Simulation summary

formula & space group & case & experiment & functional & remark & result \\
\hline
beta-manganese(IV) oxide & P4$_2$/mnm & transition: either & Curie-Weiss temperature -783 K (β (rutile), single crystal, Curie-Weiss fit above the Néel temperature, magnetic susceptibility) & HSE06 fit to orders & - & Weiss temperature θ from exchange constants fitted to HSE06 spin-configuration energies -149 K \\
KBaGdMo$_3$O$_{12}$ & C2 & (221)-oriented surface & - & r2SCAN & - & surface energy γ 0.55 J/m^2 \\
Y$_3$Sc$_2$ & R$\bar{3}$m & - & - & r2SCAN & - & ΔE$_f$ 0.09 eV per atom \\
Zr$_5$Al & Cmmm & - & - & HSE06 & doubtful: the average over energy may be far from the value at the Fermi level itself, and can even change the other way & average DOS within approximately ±0.2 eV of the Fermi level 0.868 states/eV per atom \\
NiAs-type vanadium monophosphide & - & (10$\bar{1}$0)-oriented surface & - & RPBE & - & ΔE_CO* (RPBE) -0.81 eV \\
V$_4$MnIr$_5$ & P4/mmm & - & - & r2SCAN & - & normalized volume derivative of the magnetic moment, (V/M)(dM/dV) 1.51; bulk modulus B 264 GPa \\
BaLa5S6 & C2/m & - & - & r2SCAN+rVV10 & - & principal component of the electric field gradient at the barium site -0.71 ×10²¹ V/m²; barium electric field gradient (EFG) asymmetry parameter 0.03; absolute value of the nuclear quadrupole coupling constant of barium 4.03 MHz; highest-frequency Ba NQR line 2.02 MHz \\
ZnIn$_4$P$_4$S & R3m & Zn 2p photoelectron line, reference: zinc, in space group 194 & - & r2SCAN & - & binding energy E$_B$ (E$_{VBM}$ = 0) 1021.74 eV; core-level shift (CLS) -0.06 eV; core-level binding energy shift due to initial-state effects -1.16 eV; screening correction to the initial-state core-level shift 1.10 eV \\
Hg2Cd3Se5 & R3m & - & - & HSE06 & - & calculated band gap E$_g$ 0.66 eV \\
C$_{16}$H$_{12}$CdCl$_2$N$_4$O$_2$ & C2/c & (001)-oriented surface, terminated by H over H and H & - & r2SCAN+rVV10 & - & outward relaxation of surface H atoms relative to the slab center 0.00 Å \\
Sr$_4$AlGe$_3$ & Pmm2 & - & - & r2SCAN & - & Im ε$_{inter}$ at ħω = 3 eV 11; Im ε$_{inter}$ at ħω = 5 eV 5.6 \\
CuSnAsS$_4$ & Imma & - & - & r2SCAN + SOC & The undoped crystal's own electrons and holes change the coefficient by 10 μV/K or more up to 10¹⁸ per cm³ at 300 K, up to 10¹⁹ at 600 K and up to 10²⁰ at 900 K, and the second set's often at heavier doping and lower temperature too. Those values, of which some even have their sign reversed, hang on the gap, and on giving electrons and holes the same relaxation time. r2SCAN usually makes a gap too narrow. HSE06 gives these bands a gap of 0.66 eV & σ/τ at zero doping and T = 300 K 0.0098 ×10¹⁸ per Ω m s; σ/τ at zero doping and T = 600 K 0.48 ×10¹⁸ per Ω m s; σ/τ at zero doping and T = 900 K 2.3 ×10¹⁸ per Ω m s \\
I41/amd ScPO4(100) on P42/mnm TiO2(110) & - & - & - & r2SCAN+rVV10 with HSE06 band edges & - & valence band offset E$_v$(ScPO$_4$) − E$_v$(TiO$_2$) -1.47 eV; conduction band offset E$_c$(ScPO$_4$) − E$_c$(TiO$_2$) 1.86 eV \\
SrRhZn & P4/nmm & - & - & sX-LDA & - & average DOS within approximately ±0.2 eV of the Fermi level 0.445 states/eV per atom \\
Mg$_2$Pd$_3$Ga$_2$ & C2/m & - & - & r2SCAN & - & plasma frequency 5.85 eV; root-mean-square Fermi velocity 8.91 ×10⁵ m/s; bulk resistivity × electron mean free path 13.1 ×10⁻¹⁶ Ω m²; lowest plasma frequency ω$_p$ 5.62 eV; largest principal plasma frequency 5.98 eV; electrical resistivity times electron mean free path (ρ·λ) for transport along the best axis 12.8 ×10⁻¹⁶ Ω m² \\
SiOS & P4$_1$ & - & - & r2SCAN & - & ΔE$_f$ -1.73 eV per atom \\
raspite-type lead tungsten oxide & - & at 600 K & - & r2SCAN & - & 50% thermal conductivity accumulation frequency 39 cm⁻¹; 90% thermal conductivity accumulation frequency 456 cm⁻¹ \\
Ba$_6$Sb$_3$As & P2$_1$/c & - & - & r2SCAN+rVV10 & - & electron DOS effective mass 0.29 m_0; conduction band effective density of states N$_c$ at 300 K 4e+18 cm^-3; ΔE to next CB 0.43 eV; hole effective mass m$_h$* 3.5 m_0; m$_{dh}$* 6.7 m_0; VB effective density of states at 300 K 4.3e+20 cm^-3 \\
Ba$_3$MgRu$_2$O$_9$ & P6$_3$/mmc & - & - & r2SCAN & With all its spins parallel, the crystal lies 276 meV per spin above this order in r2SCAN, which is far more than in the model. So its spins don't follow the model, and none of these values can be relied on & spin-wave velocity along the slowest direction 8.3 km s⁻¹ \\
Th$_2$Ge & I4/mcm & (112)-oriented surface & - & r2SCAN & - & work function φ 3.13 eV \\
Y$_3$Ni$_3$Si & C2/m & - & - & r2SCAN & - & principal component of the electric field gradient at the silicon site 0.83 ×10²¹ V/m²; silicon electric field gradient (EFG) asymmetry parameter 0.98 \\
CdAl4As4Te & R3m & - & - & PBEsol & - & calculated band gap E$_g$ 0.71 eV \\
NaMg4As3 & R-3m & (0001) surface & - & r2SCAN & - & E$_{vac}$ − E$_{VBM}$ 3.18 eV \\
MnCoCu2Te4 & P-42m & - & - & r2SCAN & - & net magnetic moment μ 0.00 Bohr magnetons per atom \\